DFT results

r2SCAN+U predicts that Ca4LaV3O13 (space group P21/m) has a conventional cell volume of 583.8 Å³, a number of formula units Z of 2 and a volume per atom of 13.90 Å³.

HSE06+D3(BJ) predicts that ordered Ta₃Te₁.₅S₀.₅ (space group Amm2, orthorhombic) has a conventional cell volume of 394.1 Å³ and a number of atoms in the cell of 20.

r2SCAN meta-GGA gives NiPt (space group Pmmn, orthorhombic) a conventional cell volume of 52.93 Å³ and a number of formula units Z of 2.

r2SCAN meta-GGA predicts that Sn₇PbSr₈K₈HCl₃₈F (space group P1, triclinic) has a conventional cell volume (64 atoms) of 1736 Å³ and a volume per atom of 27.12 Å³.

GGA-PBE gives InMg₂Li (space group I4/mmm, tetragonal) a conventional cell volume of 343.8 Å³ and a number of atoms in the cell of 16.

r2SCAN meta-GGA gives SnOsTiMg (space group F4̄3m, cubic) a conventional cell volume (16 atoms) of 264.2 Å³.

DFT-LDA predicts that Kr (space group Fm3̄m, cubic) has a conventional cell volume of 150.9 Å³ and a number of atoms in the cell of 4.

r2SCAN meta-GGA predicts that Ga₃In₅P₄As₄ (space group R3m, rhombohedral) has a conventional cell volume (hexagonal axes) of 1199 Å³ and a number of atoms in the cell of 48.

r2SCAN meta-GGA gives Al₃Rh₂Y (space group P6/mmm, hexagonal) a conventional cell volume of 306.9 Å³, a number of formula units Z of 3 and a volume per atom of 17.05 Å³.

GGA-PBEsol predicts that Li3N-type Na₃N has a conventional cell volume of 80.03 Å³ and a number of formula units Z of 1.

optB86b-vdW predicts that Tl₂S (space group P6₃/mmc, hexagonal) has a conventional cell volume (6 atoms) of 183.5 Å³.

GGA-PBE gives NiCoHfSi₂ (space group I4̄m2, tetragonal) a conventional cell volume of 135.3 Å³ and a number of atoms in the cell of 10.

GGA-PBEsol predicts that GaHg₂KTe₄ (space group I4̄2m, tetragonal) has a conventional cell volume (Z = 2) of 555.1 Å³.

PBE+U predicts that Cu₁₆Gd₆Mg₇ (space group Fm3̄m, cubic) has a conventional cell volume (116 atoms) of 2096 Å³.

AM05 predicts that CuIrHf₂ (space group Fm3̄m, cubic) has a conventional cell volume of 266.9 Å³ and a number of formula units Z of 4.

r2SCAN+SOC predicts that K₄Sr₄AsPBi₂ (space group I4mm, tetragonal) has a conventional cell volume of 992.8 Å³ and a number of formula units Z of 2.

r2SCAN meta-GGA gives vacancy-ordered double perovskite Rb2TeCl6 (space group Fm-3m) a conventional cell volume (36 atoms) of 1086 Å³ and a volume per atom of 30.18 Å³.

r2SCAN meta-GGA gives SiO2 (space group C2221) a conventional cell volume of 358.6 Å³ and a number of atoms in the cell of 24.

r2SCAN meta-GGA predicts that BaScSe2 (space group R-3m) has a conventional cell volume (hexagonal axes) of 321.8 Å³ and a number of atoms in the cell of 12.

r2SCAN meta-GGA gives Li₄CaB₂O₆ (space group Pnnm, orthorhombic) a conventional cell volume (26 atoms) of 257.1 Å³.

GGA-PBEsol gives Ti₂CN (space group Cmmm, orthorhombic) a conventional cell volume (Z = 2) of 76.54 Å³.

GGA-PBE predicts that Zn₃Cd₃P₄ (space group P4̄3m, cubic) has a conventional cell volume of 214.0 Å³ and a number of formula units Z of 1.

r2SCAN+rVV10 gives Tl₃Ba (space group P6₃/mmc, hexagonal) a conventional cell volume (Z = 2) of 259.8 Å³ and a volume per atom of 32.48 Å³.

PET-OMat-S (machine-learned potential) predicts that Au₃Na₂CsSb₂ (space group R3̄m, rhombohedral) has a conventional cell volume (hexagonal axes, 24 atoms) of 708.1 Å³.

r2SCAN+rVV10 gives Ti2ZnN (space group P63/mmc) a conventional cell volume of 103.3 Å³ and a number of formula units Z of 2.

r2SCAN+rVV10 gives Mg₂SbSe₃F (space group P3̄m1, trigonal) a conventional cell volume (Z = 2) of 317.0 Å³.

GGA-PBEsol predicts that GaInAsSb (space group Cm, monoclinic) has a conventional cell volume of 454.2 Å³ and a number of formula units Z of 4.

r2SCAN+rVV10 gives PtLa₆As₂Se₃ (space group C2/m, monoclinic) a conventional cell volume (Z = 2) of 686.6 Å³ and a volume per atom of 28.61 Å³.

PET-OMAD-S (machine-learned potential) predicts that Cd₇SeTe₆ (space group R3̄m, rhombohedral) has a conventional cell volume (hexagonal axes) of 1103 Å³ and a number of formula units Z of 3.

GAM predicts that NbTa₂AsP₂ (space group Cc, monoclinic) has a conventional cell volume of 370.6 Å³, a number of formula units Z of 4 and a volume per atom of 15.44 Å³.

r2SCAN meta-GGA predicts that Nb₃YO₆ (space group P6̄2m, hexagonal) has a conventional cell volume of 127.8 Å³, a number of formula units Z of 1 and a volume per atom of 12.78 Å³.

MACE-MPA-0 (machine-learned potential) predicts that AgPd₄Re (space group Pmmm, orthorhombic) has a conventional cell volume (6 atoms) of 93.14 Å³.